Simulation summary

DFT-HSE06 gives FeTi₃ [Immm] a lowest zone-centre optic mode frequency (negative when imaginary) of 124.4 cm^-1. EAM (force field) predicts that CoNi3 [Pmmn] has a lowest zone-centre optic mode frequency (negative when imaginary) of 134.5 cm^-1. PET-OMat-S (machine-learned potential) gives Ti2BN [Cmcm] (+1.5% shear strain between [100] and [010]) a lowest zone-centre optic mode frequency (negative when imaginary) of 180.4 cm^-1. MACE-MPA-0+D3(BJ) (machine-learned potential) gives ordered GaTe₀.₅Se₀.₅ [P6̄m2] a lowest zone-centre optic mode frequency (negative when imaginary) of 23.58 cm^-1. DFT-PBEsol predicts that VPt3 [Pm-3m] (+1.5% uniaxial strain along [001]) has a lowest zone-centre optic mode frequency (negative when imaginary) of 106.3 cm^-1. DFT-r2SCAN gives CoF₆Sb [R3̄] (remark: doubtful: the run may have ended in a false, metastable or unconverged electronic or spin state) a lowest zone-centre optic mode frequency (negative when imaginary) of -69.00 cm^-1. DFT-r2SCAN gives AgPtW [P4/nmm] (ε_biax = +1.2% in the (001) plane) a lowest zone-centre optic mode frequency (negative when imaginary) of 32.58 cm^-1. HSEsol predicts that Ga₂La₃ [I4/mmm] (ε_biax = +3% in the (001) plane) has a lowest zone-centre optic mode frequency (negative when imaginary) of 38.31 cm^-1. DFT-r2SCAN predicts that Al₅As₄Bi₃In₂ [R3m] has a lowest zone-centre optic mode frequency (negative when imaginary) of 18.16 cm^-1. PET-OMAD-S (machine-learned potential) predicts that AgO₄S [P1̄] (+3% biaxial strain in (010), no Poisson relaxation) has a lowest zone-centre optic mode frequency (negative when imaginary) of 60.04 cm^-1. MACE-MPA-0 (machine-learned potential) predicts that Ag₅Cu₄ [I4/mmm] has a lowest zone-centre optic mode frequency (negative when imaginary) of 75.00 cm^-1. DFT-PBEsol gives LuYTa2O8 [P2] (on the lattice of LaYTa2O8) a lowest zone-centre optic mode frequency (negative when imaginary) of 56.28 cm^-1, an average high-frequency dielectric constant of 4.671 and an orientationally averaged refractive index in the long-wavelength limit of 2.161. DFT-HSE06 predicts that La3CoSn [Pm-3m] (+1.6% biaxial strain in the (111) plane, other dimensions held) has a lowest zone-centre optic mode frequency (negative when imaginary) of 65.35 cm^-1. DFT-r2SCAN gives MgCdZn2S4 [I-42m] a lowest zone-centre optic mode frequency (negative when imaginary) of 76.58 cm^-1, an average high-frequency dielectric constant of 4.973, an orientationally averaged refractive index in the long-wavelength limit of 2.230 and an optical birefringence (extraordinary minus ordinary) of -0.005. DFT-PBEsol predicts that AgLaY [Cmcm] has a lowest zone-centre optic mode frequency (negative when imaginary) of 48.80 cm^-1, an electron-phonon coupling parameter of 0.557 and an electron MFP at 300 K of 2.885 nm. PET-MAD-S 1.6 (machine-learned potential) predicts that AgBr₇Rb₂ [I4/mmm] has a lowest zone-centre optic mode frequency (negative when imaginary) of -30.42 cm^-1. vdW-DF-C09 predicts that Au₂InNi [P4/mmm] has a lowest zone-centre optic mode frequency (negative when imaginary) of 65.41 cm^-1. SevenNet-l3i5+D3(BJ) (machine-learned potential) predicts that Ag₂F₁₂Mg [P4̄m2] (remark: doubtful: it relaxed to a cell whose proportions differ from the given one's by over 8%) has a lowest zone-centre optic mode frequency (negative when imaginary) of -142.4 cm^-1. DFT-r2SCAN gives Cu₂LuO₂ScTe₂ [P4mm] (using the LuScCu₂O₂Se₂ cell parameters) a lowest zone-centre optic mode frequency (negative when imaginary) of 75.93 cm^-1. DFT-PBEsol gives CdSSeSr [R3m] a lowest zone-centre optic mode frequency (negative when imaginary) of 76.53 cm^-1, an average high-frequency dielectric constant of 7.005, an orientationally averaged refractive index in the long-wavelength limit of 2.647 and an optical birefringence (extraordinary minus ordinary) of -0.087. DFT-HSE06 predicts that N₆PSbZn₄ [Cm] has a lowest zone-centre optic mode frequency (negative when imaginary) of 120.2 cm^-1. DFT-r2SCAN gives BiF₄In [C2/c] a lowest zone-centre optic mode frequency (negative when imaginary) of -88.22 cm^-1. DFT (LDA) gives ordered Sn₁.₅Si₁.₅Pb [Amm2] a lowest zone-centre optic mode frequency (negative when imaginary) of 27.39 cm^-1. HSE06+D3(BJ) predicts that NbS₂Se₂W [P6̄m2] has a lowest zone-centre optic mode frequency (negative when imaginary) of 31.02 cm^-1. PET-MAD-S 1.6 (machine-learned potential) gives CaIn₄La [Imm2] (uniaxial strain ∥ [100]: -2%) a lowest zone-centre optic mode frequency (negative when imaginary) of 57.32 cm^-1. MACE-MPA-0 (machine-learned potential) predicts that O₃W [P4̄2₁m] (ε_biax = +0.75% in the (001) plane) (remark: doubtful) has a lowest zone-centre optic mode frequency (negative when imaginary) of 18.93 cm^-1. HSE06+D3(BJ) gives C₃H₅F₅NNb [Pna2₁] a lowest zone-centre optic mode frequency (negative when imaginary) of 10.28 cm^-1. PET-OMat-S (machine-learned potential) gives AlCr₄W [F4̄3m] a lowest zone-centre optic mode frequency (negative when imaginary) of 171.4 cm^-1. PET-OMAD-S+D3(BJ) (machine-learned potential) gives reidite (O₄SiZr) (ε_biax = +2.4% in the (001) plane) a lowest zone-centre optic mode frequency (negative when imaginary) of 195.1 cm^-1. DFT-r2SCAN gives MgHgS2 [P3m1] a lowest zone-centre optic mode frequency (negative when imaginary) of 21.47 cm^-1. DFT-HSE06 predicts that Al₂GeS [I4̄2d] (-1.5% biaxial strain in (110), no Poisson relaxation) has a lowest zone-centre optic mode frequency (negative when imaginary) of 95.84 cm^-1. DFT-PBEsol predicts that AgAl₂CuTe₄ [I4̄2m] has a lowest zone-centre optic mode frequency (negative when imaginary) of 45.75 cm^-1.